First-principles data

HSE06 + SOC run on marcasite-type RuSb2 finished: Seebeck coefficient Sc of the undoped material at 300 K = -158 μV K⁻¹, Seebeck coefficient Sc of the undoped material at 600 K = -77 μV K⁻¹, Seebeck coefficient Sc of the undoped material at 900 K = -44 μV K⁻¹
r2SCAN+rVV10 run on C8H7NdO9 (P-1) finished: 11 component of the elastic stiffness tensor in Voigt notation = 95.0 GPa, 12 component of the elastic stiffness tensor in Voigt notation = 16.3 GPa, 13 component of the elastic stiffness tensor in Voigt notation = 16.6 GPa, 22 component of the elastic stiffness tensor in Voigt notation = 70.0 GPa, 23 component of the elastic stiffness tensor in Voigt notation = 39.1 GPa, 33 component of the elastic stiffness tensor in Voigt notation = 58.4 GPa
r2SCAN meta-GGA run on NiVTa (Imma) finished: D(EF) = 1.10 per eV per atom
r2SCAN+U shifted to the HSE06 gap run on CaCrO(PO4) (C2/c) finished: photon energy at which the direct absorption coefficient reaches 1 μm⁻¹ = 3.89 eV, theoretical onset–gap separation (E_onset − E_gap) = 0.05 eV, photon energy at which the direct absorption coefficient reaches 10 μm⁻¹ = 5.61 eV, α_direct at λ = 589 nm = 0.00 per μm, ideal solar conversion efficiency of a 0.5 micron thick PV cell without phonon-assisted absorption = 0.1 %
r2SCAN meta-GGA run on clinohedrite (CaZnSiO4·H2O), at 600 K finished: median phonon group velocity (heat-carrying modes) = 3.4 km s⁻¹
HSE06 hybrid DFT run on HgK4P2 (R-3m) finished: theoretical E_gap = 1.69 eV
r2SCAN meta-GGA run on Na2O2 (P-62m) (remark: signs depend on the cell's orientation) finished: piezo constant e11 = -0.17 C/m2
r2SCAN meta-GGA run on CuPt4 (R-3m) finished: plasma energy = 7.27 eV, r.m.s. Fermi speed = 4.91 ×10⁵ m/s, electrical resistivity times electron MFP = 5.45 ×10⁻¹⁶ Ω m², minimum plasma frequency = 5.69 eV, maximum Drude plasma frequency = 7.95 eV, ρλ product along the best axis = 4.52 ×10⁻¹⁶ Ω m²
revPBE run on NZP-type RbTi2P3O12 finished: E_f = -2.40 eV/atom
r2SCAN meta-GGA run on La2InAl5 (Amm2) finished: bulk modulus B = 63 GPa
r2SCAN meta-GGA run on paralstonite Ba0.5Ca0.5CO3 finished: energy separation between the two highest valence bands = 0.06 eV
r2SCAN meta-GGA run on NpMg2K3S6 (C2/m) finished: effective hole mass parallel to b = 8.6 m_0, effective hole mass 8° away from the [10−1] direction = 10 m_0, effective hole mass 16° away from the [101] direction = 28 m_0
r2SCAN meta-GGA run on CrP2 (C2/m) finished: ħω_p = 2.2 eV, rms Fermi velocity = 0.34 ×10⁶ m/s, D(EF) including both spins = 0.20 per eV per atom, Eliashberg coupling constant λ = 0.21, transport e-ph coupling strength (λtr) = 0.22, phonon energy at 50% of the integrated transport EPC strength λtr = 32 meV
r2SCAN+D3(BJ) run on ordered InAl0.5Ga0.5Se3 (R3m), 2 + 2 superlattice finished: theoretical E_gap = 0.93 eV
MS-PBEl run on Al2CuIr2MnZr2 (Fmm2), +0.75% biaxial strain in the (100) plane finished: theoretical E_gap = 0.00 eV
r2SCAN meta-GGA run on SnZnAg2Ba (Imm2) finished: 11 component of the elastic stiffness tensor in Voigt notation = 87.8 GPa, 12 component of the elastic stiffness tensor in Voigt notation = 22.8 GPa, 13 component of the elastic stiffness tensor in Voigt notation = 46.3 GPa, 22 component of the elastic stiffness tensor in Voigt notation = 88.9 GPa, 23 component of the elastic stiffness tensor in Voigt notation = 46.1 GPa, 33 component of the elastic stiffness tensor in Voigt notation = 76.5 GPa